| compound | space group | functional | result |
|---|---|---|---|
| MnMoO4 | Cmcm | r2SCAN+U | mean Bader effective charge Q_B of Mn 1.63 e; mean Bader effective charge Q_B of Mo 2.75 e; mean Bader effective charge Q_B of O -1.10 e |
| GaSnBi2 | P4/mmm | r2SCAN+rVV10 | mean Bader effective charge Q_B of Ga 0.06 e; mean Bader effective charge Q_B of Sn 0.11 e; mean Bader effective charge Q_B of Bi -0.08 e |
| monoclinic K2PaNpSe4 | P2/m | r2SCAN+rVV10 | mean Bader effective charge Q_B of K 0.79 e; mean Bader effective charge Q_B of Pa 1.94 e; mean Bader effective charge Q_B of Np 1.71 e; mean Bader effective charge Q_B of Se -1.31 e |
| Ti2TlC | P63/mmc | r²SCAN | mean Bader effective charge Q_B of Ti 1.51 e; mean Bader effective charge Q_B of Tl -0.87 e; mean Bader effective charge Q_B of C -2.16 e |
| tetragonal Pd12Ga3Sn | P4/mmm | r²SCAN | mean Bader effective charge Q_B of Pd -0.25 e; mean Bader effective charge Q_B of Ga 0.69 e; mean Bader effective charge Q_B of Sn 0.89 e |
| Nb8Ru | I4/mmm | r²SCAN | mean Bader effective charge Q_B of Nb 0.17 e; mean Bader effective charge Q_B of Ru -1.35 e |
| PuTiO3Cl | C2/m | r2SCAN+U | mean Bader effective charge Q_B of Pu 2.14 e; mean Bader effective charge Q_B of Ti 2.38 e; mean Bader effective charge Q_B of O -1.26 e; mean Bader effective charge Q_B of Cl -0.75 e |
| monoclinic C7H3Cl2N | C2/m | r2SCAN+rVV10 | mean Bader effective charge Q_B of C 0.19 e; mean Bader effective charge Q_B of H 0.11 e; mean Bader effective charge Q_B of N -1.25 e; mean Bader effective charge Q_B of Cl -0.21 e |
| TaCoPd2 | Amm2 | r²SCAN | mean Bader effective charge Q_B of Ta 1.48 e; mean Bader effective charge Q_B of Co -0.13 e; mean Bader effective charge Q_B of Pd -0.67 e |
| Tl3OsBr2Cl6 | C2/m | r2SCAN+rVV10 | mean Bader effective charge Q_B of Tl 0.76 e; mean Bader effective charge Q_B of Os 1.65 e; mean Bader effective charge Q_B of Br -0.63 e; mean Bader effective charge Q_B of Cl -0.44 e |
| triclinic RbKSnSeS2 | P-1 | r2SCAN+rVV10 | mean Bader effective charge Q_B of Rb 0.83 e; mean Bader effective charge Q_B of K 0.83 e; mean Bader effective charge Q_B of Sn 1.47 e; mean Bader effective charge Q_B of Se -1.00 e; mean Bader effective charge Q_B of S -1.06 e |
| K3Mg2NiF9 | P-3m1 | r2SCAN+U | mean Bader effective charge Q_B of K 0.89 e; mean Bader effective charge Q_B of Mg 1.79 e; mean Bader effective charge Q_B of Ni 1.50 e; mean Bader effective charge Q_B of F -0.86 e |
| Mg5PdPt6 | Immm | r²SCAN | mean Bader effective charge Q_B of Mg 1.63 e; mean Bader effective charge Q_B of Pd -0.32 e; mean Bader effective charge Q_B of Pt -1.30 e |
| orthorhombic Co2P | - | r²SCAN | mean Bader effective charge Q_B of Co 0.25 e; mean Bader effective charge Q_B of P -0.49 e |
| monoclinic Ba6Bi2SbI3 | C2/m | r2SCAN+rVV10 | mean Bader effective charge Q_B of Ba 1.34 e; mean Bader effective charge Q_B of Bi -1.81 e; mean Bader effective charge Q_B of Sb -1.86 e; mean Bader effective charge Q_B of I -0.85 e |
| orthorhombic CuFeIrS4 | Imma | r²SCAN | mean Bader effective charge Q_B of Cu 0.59 e; mean Bader effective charge Q_B of Fe 1.07 e; mean Bader effective charge Q_B of Ir 0.64 e; mean Bader effective charge Q_B of S -0.58 e |
| orthorhombic Sb3As | Pmm2 | r2SCAN+rVV10 | mean Bader effective charge Q_B of Sb 0.13 e; mean Bader effective charge Q_B of As -0.39 e |
| RbCoSbF6 | P3 | r2SCAN+U | mean Bader effective charge Q_B of Rb 0.93 e; mean Bader effective charge Q_B of Co 1.53 e; mean Bader effective charge Q_B of Sb 2.24 e; mean Bader effective charge Q_B of F -0.78 e |
| monoclinic ScPt2Zn2 | P21/m | r²SCAN | mean Bader effective charge Q_B of Sc 1.66 e; mean Bader effective charge Q_B of Pt -1.14 e; mean Bader effective charge Q_B of Zn 0.31 e |
| cubic Tl6MnNbS8 | P-43m | r2SCAN+rVV10 | mean Bader effective charge Q_B of Tl 0.61 e; mean Bader effective charge Q_B of Mn 1.18 e; mean Bader effective charge Q_B of Nb 1.89 e; mean Bader effective charge Q_B of S -0.84 e |
| monoclinic Sn4AsTeSe2 | P2/m | r2SCAN+rVV10 | mean Bader effective charge Q_B of Sn 0.81 e; mean Bader effective charge Q_B of As -0.85 e; mean Bader effective charge Q_B of Te -0.65 e; mean Bader effective charge Q_B of Se -0.86 e |
| orthorhombic Na2NiPdF8 | Cmmm | r2SCAN+U | mean Bader effective charge Q_B of Na 0.91 e; mean Bader effective charge Q_B of Ni 1.50 e; mean Bader effective charge Q_B of Pd 1.91 e; mean Bader effective charge Q_B of F -0.65 e |
| tetragonal Tl8Pb | I4/mmm | r²SCAN | mean Bader effective charge Q_B of Tl 0.00 e; mean Bader effective charge Q_B of Pb 0.00 e |
| monoclinic BiPaS4 | C2/m | r2SCAN+rVV10 | mean Bader effective charge Q_B of Bi 1.39 e; mean Bader effective charge Q_B of Pa 2.33 e; mean Bader effective charge Q_B of S -0.93 e |
| tetragonal Pd4Pt5Al4 | I4/m | r²SCAN | mean Bader effective charge Q_B of Pd -0.65 e; mean Bader effective charge Q_B of Pt -1.18 e; mean Bader effective charge Q_B of Al 2.12 e |
| Pb2Sb2O7 | Ima2 | r²SCAN | mean Bader effective charge Q_B of Pb 1.45 e; mean Bader effective charge Q_B of Sb 3.08 e; mean Bader effective charge Q_B of O -1.29 e |
| cubic TiRuTe | F-43m | r²SCAN | mean Bader effective charge Q_B of Ti 1.39 e; mean Bader effective charge Q_B of Ru -1.02 e; mean Bader effective charge Q_B of Te -0.37 e |
| CsTlCaF6 | Imma | r²SCAN | mean Bader effective charge Q_B of Cs 0.95 e; mean Bader effective charge Q_B of Tl 1.95 e; mean Bader effective charge Q_B of Ca 1.68 e; mean Bader effective charge Q_B of F -0.76 e |
| WNi12Ga3 | P4/mmm | r²SCAN | mean Bader effective charge Q_B of W 0.87 e; mean Bader effective charge Q_B of Ni -0.18 e; mean Bader effective charge Q_B of Ga 0.44 e |
| rhombohedral BaSrCoWO6 | R3m | r2SCAN+U | mean Bader effective charge Q_B of Ba 1.60 e; mean Bader effective charge Q_B of Sr 1.66 e; mean Bader effective charge Q_B of Co 1.45 e; mean Bader effective charge Q_B of W 3.15 e; mean Bader effective charge Q_B of O -1.31 e |
| orthorhombic La4AsP2N | Cmcm | r2SCAN+rVV10 | mean Bader effective charge Q_B of La 1.73 e; mean Bader effective charge Q_B of As -1.78 e; mean Bader effective charge Q_B of P -1.74 e; mean Bader effective charge Q_B of N -1.67 e |
| Ba2SrIrO6 | Fm-3m | r²SCAN | mean Bader effective charge Q_B of Ba 1.61 e; mean Bader effective charge Q_B of Sr 1.57 e; mean Bader effective charge Q_B of Ir 2.32 e; mean Bader effective charge Q_B of O -1.18 e |